Computed values

Within r²SCAN, MnCrTi (Amm2) is found to have an electronic DOS at the Fermi energy of 0.71 per eV per atom.
Within r²SCAN, SnPd5P (P4/mmm) is found to have an electronic DOS at the Fermi energy of 0.44 per eV per atom.
ZnAuIrTi (P4mm) was studied in r²SCAN, where its electronic DOS at the Fermi energy equals 0.49 per eV per atom.
Within r²SCAN, Sc6GeP2Se3 (C2/m) is found to have an electronic DOS at the Fermi energy of 0.34 per eV per atom.
AuSb2Te (R-3m) was studied in r2SCAN+rVV10, where its electronic DOS at the Fermi energy equals 0.50 per eV per atom.
Within r²SCAN, InZnRhNi (F-43m) is found to have an electronic DOS at the Fermi energy of 0.51 per eV per atom.
Sn3GaMg4 (Pmm2) was studied in r²SCAN, where its electronic DOS at the Fermi energy equals 0.35 per eV per atom.
Within r²SCAN, Ti9ZnIn2 (P4/mmm) is found to have an electronic DOS at the Fermi energy of 0.61 per eV per atom.
Within r²SCAN, Sn2AgPt9 (P4/mmm) is found to have an electronic DOS at the Fermi energy of 0.80 per eV per atom.
Within r²SCAN, PtFeZr4 (P4/mcc) is found to have an electronic DOS at the Fermi energy of 1.27 per eV per atom.
Sc3FeAl3Si2 (P-62m) was studied in r²SCAN, where its electronic DOS at the Fermi energy equals 0.24 per eV per atom.
Ba2Au4InAl3 (P-4m2) was studied in r²SCAN, where its electronic DOS at the Fermi energy equals 0.58 per eV per atom.
Within r2SCAN+rVV10, Y3LaCa4Se8 (R-3m) is found to have an electronic DOS at the Fermi energy of 0.40 per eV per atom.
Within r²SCAN, GaRh2LaAs (P4/nmm) is found to have an electronic DOS at the Fermi energy of 0.81 per eV per atom.
Within r²SCAN, monoclinic 6H-perovskite Ir2CaBa3O9 is found to have an electronic DOS at the Fermi energy of 0.22 per eV per atom.
Within r²SCAN, InAu3Ag12 (P4/mmm) is found to have an electronic DOS at the Fermi energy of 0.26 per eV per atom.
Ir4FeY2P3 (P-4m2) was studied in r²SCAN, where its electronic DOS at the Fermi energy equals 0.21 per eV per atom.
Within r²SCAN, Ga2PdMg2 (C2/m) is found to have an electronic DOS at the Fermi energy of 0.31 per eV per atom.
Within r2SCAN+rVV10, Ga4Hg3I4 (C2/m) is found to have an electronic DOS at the Fermi energy of 0.025 per eV per atom.
Within r²SCAN, InAuAg3 (Pnma) is found to have an electronic DOS at the Fermi energy of 0.32 per eV per atom.
Within r²SCAN, MgSrGe2 (Pnma) is found to have an electronic DOS at the Fermi energy of 0.26 per eV per atom.
Within r²SCAN, Cu4ULuSi4 (P4/mmm) is found to have an electronic DOS at the Fermi energy of 0.31 per eV per atom.
Y6GaSb2 (P-62m) was studied in r2SCAN+rVV10, where its electronic DOS at the Fermi energy equals 0.76 per eV per atom.
Within r²SCAN, Pd4NiSr2As3 (P-4m2) is found to have an electronic DOS at the Fermi energy of 0.56 per eV per atom.